{"formula": "cubic LaAlO3 (110) on a RbTmO2 (10-14) substrate", "xc": "r2SCAN+rVV10 with HSE06 band edges", "remark": "4f levels left out", "valence band offset of LaAlO3 with respect to RbTmO2 [eV]": -0.36, "conduction band offset of LaAlO3 with respect to RbTmO2 [eV]": -0.61}
{"formula": "Na2PoO6H4", "sg": "C2/c", "xc": "r2SCAN+rVV10", "mean atomic volume [Å³ per atom]": 11}
{"formula": "BaAg2TiSe3S", "sg": "P1", "xc": "HSE06 + spin-orbit coupling", "thermoelectric power of the undoped crystal at 900 K with density-of-states scattering [uV/K]": 749}
{"formula": "Al2Ru4WTi", "sg": "P4/mmm", "xc": "AM05", "mean atomic volume [Å³ per atom]": 14}
{"formula": "B4 magnesium selenide", "case": "scandium substituting for magnesium", "xc": "r2SCAN+rVV10 with HSE06 band edges", "remark": "further charges may be stable", "N_unpaired (q = +1)": 0.00, "N_unpaired (q = 0)": 1}
{"formula": "Zn4Cu4Ni", "sg": "I4/mmm", "xc": "r2SCAN", "magnitude of the Cu quadrupole coupling constant [MHz]": 10.6, "highest pure quadrupole resonance frequency of copper [MHz]": 5.53, "Vzz at the Zn nucleus [×10²¹ V/m²]": -0.78, "asymmetry parameter η of the Zn EFG tensor": 0.19, "magnitude of the Zn quadrupole coupling constant [MHz]": 2.31, "highest pure quadrupole resonance frequency of zinc [MHz]": 0.688}
{"formula": "AlBa3S4Cl", "sg": "Pnma", "case": "T = 300 K", "xc": "r2SCAN+rVV10", "median heat-carrier MFP [nm]": 22, "median velocity of the phonons responsible for heat conduction [km s⁻¹]": 2.1, "median relaxation time τ of the heat carriers [ps]": 9.0}
{"formula": "Nd2GeO5", "sg": "P2_1/c", "xc": "r2SCAN", "mean atomic volume [Å³ per atom]": 15}
{"formula": "Al3Cu2FeZr2Sc", "sg": "Amm2", "xc": "r2SCAN", "stiffness matrix element C44 [GPa]": 40.3, "stiffness matrix element C55 [GPa]": 79.7, "stiffness matrix element C66 [GPa]": 85.6}
{"formula": "CrInF4", "sg": "C2/m", "xc": "r2SCAN+U+rVV10", "remark": "without LO-TO splitting", "highest phonon wavenumber at q = 0 (without LO–TO splitting) [cm⁻¹]": 569}
{"formula": "NdPaC2", "sg": "R-3m", "case": "(10-17) surface", "xc": "r2SCAN", "vacuum work function [eV]": 2.3}
{"formula": "GaAlAg2O4", "sg": "P2/m", "xc": "HSE06", "mean atomic volume [Å³ per atom]": 12}
{"formula": "Al3GaZn4Y2", "sg": "P-4m2", "xc": "r2SCAN", "number of electrons in occupied 4p states per Ga atom": 2.8, "occupied Ga 4p band centre relative to EF [eV]": -3.47, "number of electrons in occupied 3p states per Al atom": 2.9, "occupied Al 3p band centre relative to EF [eV]": -3.04}
{"formula": "hexagonal Cs2NaFeF6", "sg": "R-3m", "case": "at 300 K", "xc": "r2SCAN+U", "a-axis lattice thermal conductivity [W/m·K]": 1.1, "lattice thermal conductivity κl in the b direction [W/m·K]": 1.1, "c-axis lattice thermal conductivity [W/m·K]": 1.0}
{"formula": "IrFeSrO6", "sg": "P312", "xc": "r2SCAN+U", "splitting between the top valence band and the next same-spin band [eV]": 0.01}
{"formula": "paraelectric antimony sulfoiodide", "case": "T = 300 K", "xc": "r2SCAN+rVV10", "lattice contribution to the thermal conductivity [W/m·K]": 1.5, "lattice thermal conductivity without isotope scattering [W/m·K]": 1.5, "polycrystalline lattice thermal conductivity (100 nm grain size) [W/m·K]": 1.3, "lattice thermal diffusivity αL [mm²/s]": 1.1, "CV [MJ/(m³ K)]": 1.31, "Cv-weighted anharmonic phonon linewidth as % of frequency": 3.3}